DFT results

- TiNb2Mn3 (P4/mmm), -0.5% uniaxial strain along [100]: PBEsol+DMFT electronic specific heat coefficient 20.700 mJ/(mol K²)
- Al₄CoY₂Ge₂ (I4/mmm, #139), (001) face, thickness t = 9.7 Å: PBEsol+DMFT electronic specific heat coefficient 19.773 mJ/(mol K²)
- Y3SnTe2 (Immm): r2SCAN+rVV10 energy above the convex hull 0.0 meV per atom, E_coh 5.01 eV per atom, N(E_F) 0.31 per eV per atom, bare Sommerfeld coefficient 4.44 mJ/(mol K²), crystal density 6.02 g/cc, formation energy per atom including spin-orbit coupling -1.421 eV per atom
- PtCo₄ (I4/m, #87), (110) face, thickness t = 12.0 Å: PBEsol+DMFT electronic specific heat coefficient 102.90 mJ/(mol K²)
- melilite-type Be₂Y₂SiO₇: r2SCAN heat capacity at constant volume (50 K) 17 J/(mol K), heat capacity at constant volume (100 K) 62 J/(mol K), heat capacity at constant volume (200 K) 142 J/(mol K), heat capacity at constant volume (298 K) 194 J/(mol K), heat capacity at constant volume (600 K) 262 J/(mol K), heat capacity at constant volume (1000 K) 284 J/(mol K)
- Zn₁₅Au₂Y₂ (R3̄m, #166): r2SCAN energy above the convex hull 4 meV per atom, E_coh 2.28 eV per atom, N(E_F) 0.31 per eV per atom, bare Sommerfeld coefficient 14.1 mJ/(mol K²), crystal density 8.57 g/cc, formation energy per atom including spin-orbit coupling -0.328 eV per atom
- TiPdIn2 (Cmcm): r2SCAN energy above the convex hull 153 meV per atom, E_coh 3.69 eV per atom, N(E_F) 0.36 per eV per atom, bare Sommerfeld coefficient 3.36 mJ/(mol K²), crystal density 8.15 g/cc
- tetragonal Nb₅Ge₃: r2SCAN, quasi-harmonic to first order, at constant pressure, with the electrons' part, if any r2SCAN isobaric heat capacity at room temperature 191.2 J/(mol K)
- a-O₆₆.₆₇Zr₁₆.₆₇Si₁₆.₆₇: r2SCAN+rVV10 (remark: a learned potential made the glass) vibrational entropy S_vib at room temperature 1.98 k_B per atom, E_ZPE 86.2 meV per atom
- FeLaAsO (P4/nmm, #129): r2SCAN S_vib(50 K) 11.2 J/(mol K), S_vib(100 K) 37.6 J/(mol K), S_vib(200 K) 84.8 J/(mol K), S_vib(298 K) 119.2 J/(mol K), S_vib(600 K) 184.8 J/(mol K), S_vib(1000 K) 235.2 J/(mol K)
- FeRh2 (I41/amd): r2SCAN energy above the convex hull 62 meV per atom, E_coh 5.28 eV per atom, N(E_F) 0.85 per eV per atom, bare Sommerfeld coefficient 6.03 mJ/(mol K²), crystal density 10.81 g/cc
- Fe₂TiZr₃As₃ (Amm2, #38): PBEsol+DMFT electronic specific heat coefficient 84.033 mJ/(mol K²)